Calculated properties

Task: estimate the r2SCAN+rVV10 shifted to the HSE06 gap result for Li2CaZrCl8 (P-1).
Answer: direct absorption onset at α = 1 μm⁻¹ 4.60 eV, calculated absorption edge offset above Eg 0.20 eV, direct absorption onset at α = 10 μm⁻¹ 5.00 eV, α_dir(589 nm) 0.00 per μm and ideal solar cell efficiency η (thickness L = 0.5 μm, direct absorption) 0.0 %

Q: What does r2SCAN+rVV10 shifted to the HSE06 gap give for ordered Ba0.25Ca0.75Se (P6_3/mmc, hexagonal)?
A: The direct absorption onset at α = 1 μm⁻¹ is 3.53 eV, the calculated absorption edge offset above Eg is 0.84 eV, the direct absorption onset at α = 10 μm⁻¹ is 3.62 eV, the α_dir(589 nm) is 0.00 per μm and the ideal solar cell efficiency η (thickness L = 0.5 μm, direct absorption) is 0.8 %.

Task: estimate the r2SCAN+rVV10 shifted to the HSE06 gap result for C13H14N2O5S (P-1, triclinic).
Answer: direct absorption onset at α = 1 μm⁻¹ 3.42 eV, calculated absorption edge offset above Eg 0.05 eV, direct absorption onset at α = 10 μm⁻¹ 3.48 eV, α_dir(589 nm) 0.00 per μm and ideal solar cell efficiency η (thickness L = 0.5 μm, direct absorption) 1.6 %

Task: estimate the r2SCAN shifted to the HSE06 gap result for LaGe3N5 (P2_12_12_1, orthorhombic).
Answer: direct absorption onset at α = 1 μm⁻¹ 4.14 eV, calculated absorption edge offset above Eg 0.18 eV, direct absorption onset at α = 10 μm⁻¹ 4.87 eV, α_dir(589 nm) 0.00 per μm and ideal solar cell efficiency η (thickness L = 0.5 μm, direct absorption) 0.0 %